ordered AgIn<sub>0.5</sub>Al<sub>0.5</sub>Se<sub>2</sub> [I-4, tetragonal] | perturbation theory (r2SCAN) | optical dielectric constant (AMSET input): 7.0
LiAuS<sub>2</sub> [C2/m, monoclinic], (100) surface plane, 16.8 Å film | MS0 | surface electron affinity: 5.32 eV
Al2Hf5N3 [R-3m] | r2SCAN meta-GGA | net spin moment: 0.00 Bohr magnetons per atom
KBi<sub>2</sub>CuS<sub>4</sub> [Cmc2<sub>1</sub>, orthorhombic] | r2SCAN shifted to the HSE06 gap + spin-orbit coupling | calculated absorption edge offset above E<sub>g</sub>: 0.10 eV | E<sub>onset</sub> (direct absorption, α = 10/μm): 1.97 eV | linear absorption coefficient (direct transitions, 589 nm): 13 per μm | ideal solar cell efficiency for a 0.5 μm thick absorber with direct absorption only: 28.1 %